film of Au(111) on TeO$_3$(0001)
functional: r2SCAN+rVV10 with HSE06 band edges
remark: this method failed a lab check: a barrier's change between two metals on one substrate
electron barrier: 0.210 eV
hole barrier: 2.94 eV

film of TiAlN$_2$(001) [rock salt (100)] on BiNbO$_4$(010)
functional: r2SCAN+rVV10 with HSE06 band edges
remark: this method failed a lab check: a barrier's change between two metals on one substrate
electron barrier: 0.173 eV
hole barrier: 3.97 eV

film of In(101) on Ge(111), lattice match 3
functional: r2SCAN+rVV10 with HSE06 band edges
remark: this method failed a lab check: a barrier's change between two metals on one substrate
electron barrier: 0.613 eV
hole barrier: 0.0575 eV
experiment: In on Ge: Schottky barrier for electrons 0.64 eV (300 K, n-type)

ZnO(0001) contacted by V$_3$Sb
functional: r2SCAN with HSE06 band edges
remark: this method failed its lab check
electron barrier: -0.85 eV
hole barrier: 3.35 eV